Computed values

PET-MAD-S 1.6 (machine-learned potential) run on hexagonal TiN (titanium nitride) in #194 finished: conventional cell volume (Z = 2) = 37.81 Å³
optPBE-vdW run on KRbCrH5 in Pmmm (remark: not the ground state) finished: conventional cell volume = 137.3 Å³, number of atoms in the cell = 8, volume per atom = 17.16 Å³
PET-MAD-S 1.6 (machine-learned potential) run on tetragonal PtPd2Sn in #123 finished: conventional cell volume (4 atoms) = 64.38 Å³, volume per atom = 16.10 Å³
DFT-LDA run on triclinic Na2InAsIBr5 in #1 finished: conventional cell volume = 305.0 Å³, number of formula units Z = 1
SCAN run on trigonal Ti3Pt2NiSi3 in #156 finished: conventional cell volume = 141.5 Å³, number of formula units Z = 1
GGA-PBEsol run on LiHg2GaSe4 in I-4 finished: conventional cell volume (16 atoms) = 413.8 Å³, volume per atom = 25.87 Å³
GFN1-xTB (tight binding) run on monoclinic Ga3AlAs4 in #6 finished: conventional cell volume = 187.2 Å³, number of formula units Z = 1
r²SCAN run on orthorhombic CaCu4Al in #65 finished: conventional cell volume = 184.0 Å³, number of formula units Z = 2
SevenNet-l3i5 (machine-learned potential) run on monoclinic PbGe2Br6 in #12 finished: conventional cell volume (18 atoms) = 881.3 Å³
PET-OMAD-S (machine-learned potential) run on tetragonal CuHf2Sb3 in #115 finished: conventional cell volume (Z = 1) = 126.6 Å³, volume per atom = 21.10 Å³
HSE run on beta-divanadium nitride finished: conventional cell volume = 90.73 Å³, number of formula units Z = 3, volume per atom = 10.08 Å³
r²SCAN run on tetragonal GaNbO4 (gallium niobate) in #82 finished: conventional cell volume (Z = 2) = 299.4 Å³
HSE run on monoclinic ordered Hg0.25Zn0.5Cd0.25S0.25Se0.75 in #8 finished: conventional cell volume = 402.0 Å³, number of atoms in the cell = 16
GGA-PBE run on orthorhombic palladium diselenide finished: conventional cell volume (Z = 4) = 246.3 Å³
SevenNet-0 (machine-learned potential) run on tetragonal PdZrP2 in #129 finished: conventional cell volume (8 atoms) = 131.1 Å³
r²SCAN+rVV10 run on YBiTe3 in R3m finished: conventional cell volume (hexagonal axes, 15 atoms) = 517.6 Å³, volume per atom = 34.51 Å³
GGA-PBE run on trigonal In2B5AlN8 in #156 finished: conventional cell volume = 139.6 Å³, number of atoms in the cell = 16
PET-OMat-S (machine-learned potential) run on tetragonal Ba2SrCaAg in #123 finished: conventional cell volume (5 atoms) = 258.4 Å³
GGA-PBEsol run on tetragonal SnSiGe2 in #115 finished: conventional cell volume = 102.2 Å³, number of formula units Z = 1, volume per atom = 25.55 Å³
r²SCAN run on In2S3 in I41/amd finished: conventional cell volume = 1925 Å³, number of atoms in the cell = 80, volume per atom = 24.06 Å³
GGA-PBEsol run on orthorhombic ordered Mg0.75Zn0.25F2 in #71 finished: conventional cell volume (24 atoms) = 266.2 Å³
vdW-DF3-opt2 run on monoclinic La2Ti2O7 (lanthanum dititanate) in #12 finished: conventional cell volume (Z = 2) = 362.0 Å³
GGA-PBE run on Cs7K5In2As6 in Pm finished: conventional cell volume = 844.9 Å³, number of formula units Z = 1
r²SCAN run on tetragonal Cu2BeZn in #123 finished: conventional cell volume (Z = 1) = 43.92 Å³
GGA-PBE run on orthorhombic HfZr3S8 in #38 finished: conventional cell volume = 497.4 Å³, number of formula units Z = 2
r²SCAN run on orthorhombic LaCe2CuN4 in #63 finished: conventional cell volume (Z = 4) = 480.0 Å³, volume per atom = 15.00 Å³
PET-OMat-S (machine-learned potential) run on monoclinic PtNi3 in #12 finished: conventional cell volume = 193.9 Å³, number of atoms in the cell = 16
r²SCAN+rVV10 run on Na3OI in P63/mmc finished: conventional cell volume = 624.9 Å³, number of atoms in the cell = 30
GGA-PBEsol run on rhombohedral LaGaH6 in #166 finished: conventional cell volume (hexagonal axes, 24 atoms) = 215.6 Å³, volume per atom = 8.983 Å³
SevenNet-l3i5 (machine-learned potential) run on Sr3Nb2TiO9 in P-3m1 finished: conventional cell volume (Z = 1) = 198.3 Å³
GGA-PBEsol run on BeCuAuSiSe4 in I-4 finished: conventional cell volume (16 atoms) = 328.7 Å³
HSE run on Au6LiAg in Cmmm finished: conventional cell volume = 273.6 Å³, number of formula units Z = 2, volume per atom = 17.10 Å³